## FI<sub>2</sub>KSn (P2<sub>1</sub>/m), biaxial ε<sub>∥</sub> = -3%, (001) plane
HSE06+D3(BJ) results
frequency of the lowest Γ-point optical mode (negative values denote imaginary frequencies): 43.29 cm⁻¹

## Nb-Mo-Zn compound Nb<sub>2</sub>MoZn (P4/mmm), -1.5% uniaxial strain parallel to [110]
BEEF-vdW results
frequency of the lowest Γ-point optical mode (negative values denote imaginary frequencies): 131.4 cm⁻¹

## Rb2AsOF5 (I4mm), -0.5% biaxial strain in the (110) plane
r²SCAN results
frequency of the lowest Γ-point optical mode (negative values denote imaginary frequencies): 63.58 cm⁻¹
orientationally averaged electronic relative permittivity ε<sub>r</sub>,∞: 2.048
long-wavelength index of refraction (isotropic average): 1.431

## Ta-Co-Ru compound TaCoRu (P6<sub>3</sub>/mmc)
HSE results
frequency of the lowest Γ-point optical mode (negative values denote imaginary frequencies): 96.88 cm⁻¹

## La-Ag-Pb compound LaAgPb (P6<sub>3</sub>mc)
GGA-PBEsol results
frequency of the lowest Γ-point optical mode (negative values denote imaginary frequencies): 67.27 cm⁻¹

## yttrium platinum silicide (Y<sub>2</sub>PtSi) (Amm2)
PET-OMAD-S (machine-learned potential) results
frequency of the lowest Γ-point optical mode (negative values denote imaginary frequencies): 104.2 cm⁻¹

## InOPS<sub>3</sub> (P1)
GGA-PBEsol results
frequency of the lowest Γ-point optical mode (negative values denote imaginary frequencies): 75.90 cm⁻¹
orientationally averaged electronic relative permittivity ε<sub>r</sub>,∞: 4.960
long-wavelength index of refraction (isotropic average): 2.227

## zirconium hafnium silicide (Zr<sub>3</sub>HfSi<sub>4</sub>) (Pm)
MACE-MPA-0 (machine-learned potential) results
frequency of the lowest Γ-point optical mode (negative values denote imaginary frequencies): 103.5 cm⁻¹

## indium gallium aluminum nitride (InGa<sub>2</sub>Al<sub>3</sub>N<sub>6</sub>) (P3m1)
GGA-PBEsol results
frequency of the lowest Γ-point optical mode (negative values denote imaginary frequencies): 67.47 cm⁻¹
average κ<sub>L</sub> at room temperature: 92.71 W m⁻¹ K⁻¹
lattice contribution to the thermal conductivity normal to the c axis at room temperature: 119.1 W m⁻¹ K⁻¹
average κ<sub>L</sub> at room temperature (isotopically pure): 96.23 W m⁻¹ K⁻¹

## Lu-Cu-In compound LuCu<sub>4</sub>In (F-43m)
r²SCAN results
frequency of the lowest Γ-point optical mode (negative values denote imaginary frequencies): 115.0 cm⁻¹

## Rb2VCl3F (Immm), +2.4% uniaxial strain along [001]
CHGNet 0.3.0 (machine-learned potential) results
remark: not the ground state
frequency of the lowest Γ-point optical mode (negative values denote imaginary frequencies): 19.99 cm⁻¹

## MgCdPt2O6 (R3)
r²SCAN results
frequency of the lowest Γ-point optical mode (negative values denote imaginary frequencies): 109.4 cm⁻¹

## Mg-Pt-Ni compound MgPt<sub>2</sub>Ni (Cmmm)
AM05 results
frequency of the lowest Γ-point optical mode (negative values denote imaginary frequencies): 68.43 cm⁻¹

## Ca<sub>4</sub>Po<sub>3</sub>Te (Pm-3m), biaxial ε<sub>∥</sub> = +2.4%, (001) plane
r²SCAN results
frequency of the lowest Γ-point optical mode (negative values denote imaginary frequencies): 42.39 cm⁻¹
orientationally averaged electronic relative permittivity ε<sub>r</sub>,∞: 6.442
long-wavelength index of refraction (isotropic average): 2.538

## indium gallium aluminum phosphide (In<sub>2</sub>GaAlP<sub>4</sub>) (Cm)
GGA-PBEsol results
frequency of the lowest Γ-point optical mode (negative values denote imaginary frequencies): 60.41 cm⁻¹

## At<sub>3</sub>Lu (Cmcm), keeping the LaAt<sub>3</sub> lattice
PET-MAD-S 1.6+D3(BJ) (machine-learned potential) results
frequency of the lowest Γ-point optical mode (negative values denote imaginary frequencies): 14.14 cm⁻¹

## hydrogen bromide phase III, at 1 GPa
rVV10 results
frequency of the lowest Γ-point optical mode (negative values denote imaginary frequencies): 55.36 cm⁻¹

## Pt-Cu compound Pt<sub>3</sub>Cu<sub>2</sub> (R-3m)
HSEsol results
frequency of the lowest Γ-point optical mode (negative values denote imaginary frequencies): 45.25 cm⁻¹

## scandium indium aluminum nitride (Sc<sub>3</sub>In<sub>2</sub>Al<sub>2</sub>N<sub>7</sub>) (R-3m), biaxial ε<sub>∥</sub> = -2%, (0001) plane
r²SCAN results
frequency of the lowest Γ-point optical mode (negative values denote imaginary frequencies): 78.62 cm⁻¹

## Ti-Mo-Pt compound Ti<sub>2</sub>MoPt (Fm-3m)
r²SCAN results
frequency of the lowest Γ-point optical mode (negative values denote imaginary frequencies): 185.3 cm⁻¹

## C40 vanadium disilicide (P6<sub>2</sub>22), biaxial ε<sub>∥</sub> = +2%, (11-20) plane
MACE-MPA-0 (machine-learned potential) results
frequency of the lowest Γ-point optical mode (negative values denote imaginary frequencies): 181.8 cm⁻¹

## Cd<sub>2</sub>P<sub>3</sub>SbSn<sub>2</sub> (C2), biaxial ε<sub>∥</sub> = +3%, (010) plane
PET-OMat-S (machine-learned potential) results
frequency of the lowest Γ-point optical mode (negative values denote imaginary frequencies): 47.64 cm⁻¹

## yttrium lutetium bismuth oxide (YLuBiO<sub>2</sub>) (I4mm)
HSE results
frequency of the lowest Γ-point optical mode (negative values denote imaginary frequencies): 52.28 cm⁻¹

## LiAgZnSiSe4 (I-4)
GGA-PBEsol results
frequency of the lowest Γ-point optical mode (negative values denote imaginary frequencies): 47.34 cm⁻¹

## Cs<sub>2</sub>K<sub>2</sub>Mg<sub>4</sub>P<sub>3</sub>Sb (I4mm), keeping the Cs<sub>2</sub>K<sub>2</sub>Mg<sub>4</sub>SbAs<sub>3</sub> lattice
r²SCAN results
frequency of the lowest Γ-point optical mode (negative values denote imaginary frequencies): 42.94 cm⁻¹

## Al<sub>5</sub>N<sub>2</sub>P<sub>2</sub>Sb (R3m), +2.25% uniaxial strain parallel to [11-20]
PET-OMat-S (machine-learned potential) results
frequency of the lowest Γ-point optical mode (negative values denote imaginary frequencies): 54.42 cm⁻¹

## Hf2TiRh9 (P-3m1)
PET-OMAD-S (machine-learned potential) results
frequency of the lowest Γ-point optical mode (negative values denote imaginary frequencies): 86.03 cm⁻¹

## zinc blende mercury telluride, biaxial ε<sub>∥</sub> = -1.2%, (001) plane
WC results
frequency of the lowest Γ-point optical mode (negative values denote imaginary frequencies): 130.0 cm⁻¹

## NiAs-type niobium monosulfide, biaxial ε<sub>∥</sub> = +3%, (10-10) plane
GGA-PBEsol results
frequency of the lowest Γ-point optical mode (negative values denote imaginary frequencies): 123.8 cm⁻¹

## Hf2IrCu (Fm-3m)
GGA-PBEsol results
frequency of the lowest Γ-point optical mode (negative values denote imaginary frequencies): 74.73 cm⁻¹

## Hf<sub>3</sub>O<sub>18</sub>Si<sub>3</sub>Y<sub>4</sub> (Cm)
MACE-MPA-0 (machine-learned potential) results
frequency of the lowest Γ-point optical mode (negative values denote imaginary frequencies): -167.1 cm⁻¹

## gold copper indium oxide (AuCuIn<sub>2</sub>O<sub>4</sub>) (P-6m2), at 4 GPa
HSE results
frequency of the lowest Γ-point optical mode (negative values denote imaginary frequencies): 33.53 cm⁻¹